- Li2PbNpBr8 [P-1]: r2SCAN+rVV10 net magnetization 0.25 Bohr magnetons per atom
- Ag2ZnSiO4 [P21/c]: r2SCAN, averaged at 300 K, over all directions avg. m_h* 2.60 mₑ
- M′-SmTaO4: DFT-r2SCAN highest lattice vibrational frequency 830 cm^-1, maximum ω_LO(Γ) 830 cm^-1, mean phonon frequency 357 cm^-1, Debye temperature θ_D from the average phonon frequency 686 K, largest frequency gap in the phonon band structure 0 cm^-1, zero-point energy (ZPE) 66.5 meV atom⁻¹
- ScPtAg [P4/nmm], neutral V_Ag, periodic cell with 24 atoms: DFT-PBEsol density of states within about 0.4 eV of the Fermi energy 0.535 states/eV per atom
- Hf2ON2 [P1], S_N, 1a position with (x, y, z) = (0.98, 0.2, 0.92): r2SCAN with HSE06 band edges ε(1+/0) − E_v 3.15 eV, E_c − ε(1+/0) 0.02 eV
- MgAu4Al [C2/m]: DFT-r2SCAN interband imaginary permittivity ε″ at 3 eV 10, interband imaginary permittivity ε″ at 5 eV 4.1
- C3Se2 [Cmce]: PBEsol+D3(BJ) directionally averaged hole effective mass (harmonic mean) 0.621 mₑ
- CsAgRhF6 [P312]: DFT-r2SCAN electron band mass 41.00 mₑ
- RbNa2AsS4 [I-42m]: r2SCAN+rVV10 theoretical E_gap 2.36 eV
- amorphous (Bi2O3)0.25(TiO2)0.487(PbO)0.262: r2SCAN with HSE06's shift (remark: a learned potential made the glass) theoretical Tauc-plot optical bandgap 3.56 eV
- CaAl2SiO6 [Cc], Ti_Al, 4a position with (x, y, z) = (0.3, 0.4, 0.97): r2SCAN with HSE06 band edges (remark: further charges may be stable) E_ZPL (hole capture, initial charge 0) 5.12 eV, lattice reorganization energy λ (h⁺ capture, initial q = 0) 1.38 eV, mean phonon energy E_ph for capture of a hole by the 0 charge state 85 meV, lower limit of the Huang-Rhys parameter for hole capture at q = 0 16.2, PL peak position for radiative hole capture by the 0 charge state 3.75 eV
- Sc4CoRh2Ga [R-3m]: DFT-r2SCAN maximum ρλ over the transport axes 47.5 ×10⁻¹⁶ Ω m²
- VPt7 [Fm-3m]: PBEsol+DMFT largest local d moment surviving at long times in the paramagnet 1.364 Bohr magnetons, largest instantaneous d-shell moment m_inst 2.257 Bohr magnetons, mass enhancement factor 1.447
- A15 Mo3Si: DFT-HSE06 compression modulus 282 GPa
- trirutile NiTa2O6: r2SCAN+D4 formation energy -2.73 eV/atom
- CaCdSn2Se4 [P2/m], V_Se, lattice site 2m, (x, y, z) = (0.26, 0, 0.76), growth environment most conducive to this defect: r2SCAN+rVV10 with HSE06 band edges ΔE_f(q = +2) with the Fermi energy at the VBM 0.90 eV, ΔE_f(q = +1) with the Fermi energy at the VBM 1.17 eV, ΔE_f(q = 0) with the Fermi energy at the VBM 1.44 eV